* orthorhombic TiCoGe (Pnma): r2SCAN volume of the conventional unit cell 162.9 Å³, number of atoms in the cell 12, volume per atom 13.57 Å³
* orthorhombic HfZr₃S₈ (Pmmm): PBE volume of the unit cell 244.3 Å³, number of atoms in the cell 12
* triclinic CaLa₃Mn₂TiNbO₁₂ (P1): r2SCAN+U volume of the conventional unit cell 256.8 Å³, number of atoms in the cell 20
* Pd3Ni7 (C2/m): MEAM (force field) volume of the conventional unit cell 246.1 Å³, number of formula units Z 2, volume per atom 12.30 Å³